Computed values

formula; space group; functional; result
Hf6RuAs2; P-62m; DFT-r2SCAN; "minimum hafnium–ruthenium bond distance d_min 2.61 Å; minimum hafnium–arsenic bond distance d_min 2.84 Å"
V6AlP; Pm-3; DFT-r2SCAN; "V–V nearest-neighbor distance 2.26 Å; minimum vanadium–phosphorus bond distance d_min 2.61 Å; minimum vanadium–aluminum bond distance d_min 2.64 Å"
Sc6RuGa2; P-62m; DFT-r2SCAN; "minimum scandium–ruthenium bond distance d_min 2.66 Å; minimum scandium–gallium bond distance d_min 2.91 Å"
SrEu2(AsO4)2; R-3m; DFT-r2SCAN; "minimum arsenic–oxygen bond distance d_min 1.68 Å; minimum europium–oxygen bond distance d_min 2.40 Å; minimum strontium–oxygen bond distance d_min 2.60 Å"
CePt3Al5; Pnma; DFT-r2SCAN; "minimum platinum–aluminum bond distance d_min 2.47 Å; minimum cerium–aluminum bond distance d_min 3.22 Å"
Nb6Mo5Pt; Immm; DFT-r2SCAN; "minimum niobium–molybdenum bond distance d_min 2.76 Å; minimum niobium–platinum bond distance d_min 2.82 Å"
CeY3N4; P2/c; DFT-r2SCAN; "minimum yttrium–nitrogen bond distance d_min 2.45 Å; minimum cerium–nitrogen bond distance d_min 2.47 Å"
KSr2AtO6; R-3; DFT-r2SCAN; "minimum astatine–oxygen bond distance d_min 1.99 Å; minimum strontium–oxygen bond distance d_min 2.49 Å; minimum potassium–oxygen bond distance d_min 2.60 Å"
Ag2Au8In; C2/m; DFT-r2SCAN; "Au–Au nearest-neighbor distance 2.79 Å; minimum gold–indium bond distance d_min 2.83 Å; minimum silver–gold bond distance d_min 2.85 Å"
Ba7SrCu7CoO24; R3m; DFT-r2SCAN; "minimum cobalt–oxygen bond distance d_min 1.88 Å; minimum copper–oxygen bond distance d_min 1.95 Å; minimum strontium–oxygen bond distance d_min 2.69 Å; minimum barium–oxygen bond distance d_min 2.76 Å"
CrMnCo4; C2/m; DFT-r2SCAN; "Co–Co nearest-neighbor distance 2.44 Å; minimum chromium–cobalt bond distance d_min 2.44 Å; minimum chromium–manganese bond distance d_min 2.46 Å"
Sc8PSe4S3; R-3m; DFT-r2SCAN; "minimum scandium–phosphorus bond distance d_min 2.55 Å; minimum scandium–sulfur bond distance d_min 2.58 Å; minimum scandium–selenium bond distance d_min 2.77 Å"
YHfAl; P4/nmm; DFT-r2SCAN; "minimum hafnium–aluminum bond distance d_min 2.93 Å; minimum yttrium–aluminum bond distance d_min 3.13 Å"
CaNi5Sn; Pnma; DFT-r2SCAN; "Ni–Ni nearest-neighbor distance 2.40 Å; minimum nickel–tin bond distance d_min 2.57 Å; minimum calcium–nickel bond distance d_min 2.79 Å"
Mg2CuZn2; Pmmn; DFT-r2SCAN; "minimum copper–zinc bond distance d_min 2.50 Å; minimum magnesium–copper bond distance d_min 2.67 Å; minimum magnesium–zinc bond distance d_min 2.75 Å"
Sc2MgTiC; P4/mmm; DFT-r2SCAN; "minimum titanium–carbon bond distance d_min 2.13 Å; minimum scandium–carbon bond distance d_min 2.30 Å; minimum scandium–magnesium bond distance d_min 3.14 Å"
Na3LiNp2Se6; C2/m; r2SCAN+rVV10; "minimum neptunium–selenium bond distance d_min 2.82 Å; minimum lithium–selenium bond distance d_min 2.89 Å; minimum sodium–selenium bond distance d_min 2.96 Å"
Li2Sc2ZrS6; C2/m; DFT-r2SCAN; "minimum zirconium–sulfur bond distance d_min 2.56 Å; minimum scandium–sulfur bond distance d_min 2.57 Å; minimum lithium–sulfur bond distance d_min 2.66 Å"
GaSe2; P-1; r2SCAN+rVV10; minimum gallium–selenium bond distance d_min 2.33 Å
NiIBr; P6_3mc; r2SCAN+U+rVV10; "minimum nickel–bromine bond distance d_min 2.61 Å; minimum nickel–iodine bond distance d_min 2.71 Å"
Tl2Ta2(HP5O16)(PO4)2; P21/m; DFT-r2SCAN; "minimum hydrogen–oxygen bond distance d_min 0.99 Å; minimum phosphorus–oxygen bond distance d_min 1.46 Å; minimum tantalum–oxygen bond distance d_min 1.93 Å; minimum thallium–oxygen bond distance d_min 2.75 Å"
LuScS2Cl2; Pmm2; r2SCAN+rVV10; "minimum scandium–chlorine bond distance d_min 2.51 Å; minimum lutetium–chlorine bond distance d_min 2.58 Å; minimum scandium–sulfur bond distance d_min 2.59 Å"
CsNaPaBr6; P-31c; r2SCAN+rVV10; "minimum protactinium–bromine bond distance d_min 2.81 Å; minimum sodium–bromine bond distance d_min 2.93 Å; minimum cesium–bromine bond distance d_min 3.56 Å"
Ca3IrIn3Ge2; P-62m; DFT-r2SCAN; "minimum iridium–indium bond distance d_min 2.83 Å; minimum indium–germanium bond distance d_min 2.84 Å; minimum calcium–iridium bond distance d_min 3.03 Å"
ZnTeO4; P2/c; DFT-r2SCAN; "minimum tellurium–oxygen bond distance d_min 1.85 Å; minimum zinc–oxygen bond distance d_min 2.00 Å"
CaRh2Al2; P4/nmm; DFT-r2SCAN; "minimum rhodium–aluminum bond distance d_min 2.44 Å; minimum calcium–rhodium bond distance d_min 3.16 Å"
TaFe4Au; F-43m; DFT-r2SCAN; "Fe–Fe nearest-neighbor distance 2.40 Å; minimum tantalum–iron bond distance d_min 2.84 Å; minimum iron–gold bond distance d_min 2.85 Å"
NbTeI3; P2/c; r2SCAN+rVV10; "Te–Te nearest-neighbor distance 2.70 Å; minimum niobium–iodine bond distance d_min 2.79 Å; minimum niobium–tellurium bond distance d_min 2.79 Å"
PtAgSn2; P-3m1; DFT-r2SCAN; "minimum platinum–tin bond distance d_min 2.73 Å; minimum platinum–silver bond distance d_min 2.83 Å"
La2MnZnN; P4/mmm; DFT-r2SCAN; "minimum manganese–nitrogen bond distance d_min 1.91 Å; minimum lanthanum–nitrogen bond distance d_min 2.64 Å; minimum lanthanum–zinc bond distance d_min 3.26 Å"
Mg3CrH8; P2_12_12_1; DFT-r2SCAN; "minimum chromium–hydrogen bond distance d_min 1.65 Å; minimum magnesium–hydrogen bond distance d_min 1.87 Å"
V6MnCo; P4/mmm; DFT-r2SCAN; "minimum vanadium–manganese bond distance d_min 2.53 Å; V–V nearest-neighbor distance 2.53 Å; minimum vanadium–cobalt bond distance d_min 2.54 Å"